CaMg3SiN4 (space group I4_1/a, no. 88), substitutional aluminum impurity at the magnesium site (Al_Mg), 16f (0.03, 0.09, 0.56) by r2SCAN with HSE06 band edges -> no. of unpaired electrons for defect charge +1 0.00, no. of unpaired electrons for defect charge 0 1
Ag2HgSnTe3S (space group Cm), Sb on Sn's site by r2SCAN+rVV10 with HSE06 band edges -> no. of unpaired electrons for defect charge +1 0.00, no. of unpaired electrons for defect charge 0 1
Sr2Bi2O5 (space group P2_1/m, no. 11), bismuth vacancy (V_Bi), site multiplicity 2, Wyckoff letter e, coordinates 0.62 0.25 0.04 by r2SCAN with HSE06 band edges -> no. of unpaired electrons for defect charge +3 0.00, no. of unpaired electrons for defect charge +2 1, no. of unpaired electrons for defect charge +1 0.00, no. of unpaired electrons for defect charge 0 1, no. of unpaired electrons for defect charge -1 0.00, no. of unpaired electrons for defect charge -3 0.00
Ba3SrSb2O9 (space group P-1, no. 2), substitutional potassium impurity at the barium site (K_Ba), on the 2i (0.36, 0.68, 0.6) site by r2SCAN with HSE06 band edges (remark: further charges may be stable) -> no. of unpaired electrons for defect charge 0 1, no. of unpaired electrons for defect charge -1 0.00
SrBi6O4(PO4)4 (space group P-1), La on Sr's site by r2SCAN with HSE06 band edges -> no. of unpaired electrons for defect charge +1 0.00, no. of unpaired electrons for defect charge 0 1, no. of unpaired electrons for defect charge -1 0.00
ZnGaAsS (space group R3m, no. 160), gallium antisite on the zinc site (Ga_Zn) by r2SCAN with HSE06 band edges -> no. of unpaired electrons for defect charge +1 0.00, no. of unpaired electrons for defect charge 0 1, no. of unpaired electrons for defect charge -1 0.00
PtO2N2 (space group R-3m, no. 166), nitrogen vacancy (V_N) by r2SCAN+rVV10 with HSE06 band edges -> no. of unpaired electrons for defect charge +1 0.00, no. of unpaired electrons for defect charge 0 1, no. of unpaired electrons for defect charge -1 0.00, no. of unpaired electrons for defect charge -2 1
BiInO3 (space group Pna2_1, no. 33), interstitial oxygen (O_i) by r2SCAN with HSE06 band edges -> no. of unpaired electrons for defect charge +4 0.00, no. of unpaired electrons for defect charge +2 0.00, no. of unpaired electrons for defect charge +1 1, no. of unpaired electrons for defect charge 0 0.00, no. of unpaired electrons for defect charge -2 0.00
CuSbS3 (space group R-3, no. 148), copper vacancy (V_Cu) by r2SCAN+rVV10 with HSE06 band edges -> no. of unpaired electrons for defect charge 0 1, no. of unpaired electrons for defect charge -1 0.00
Zn2SnSe4 (space group I-4, no. 82), tin antisite on the zinc site (Sn_Zn), 2c position, (x, y, z) = (0, 0.5, 0.25) by r2SCAN+rVV10 with HSE06 band edges -> no. of unpaired electrons for defect charge +2 0.00, no. of unpaired electrons for defect charge +1 1, no. of unpaired electrons for defect charge 0 0.00
AlVO4 (space group C2/m, no. 12), vanadium vacancy (Vac_V) by r2SCAN with HSE06 band edges -> no. of unpaired electrons for defect charge +1 0.00, no. of unpaired electrons for defect charge 0 1, no. of unpaired electrons for defect charge -1 2, no. of unpaired electrons for defect charge -2 1, no. of unpaired electrons for defect charge -3 0.00, no. of unpaired electrons for defect charge -4 1
Cu2MgSnTe4 (space group I-42m, no. 121), tin vacancy (V_Sn) by r2SCAN+rVV10 with HSE06 band edges -> no. of unpaired electrons for defect charge +2 0.00, no. of unpaired electrons for defect charge +1 1, no. of unpaired electrons for defect charge 0 0.00, no. of unpaired electrons for defect charge -2 2, no. of unpaired electrons for defect charge -3 1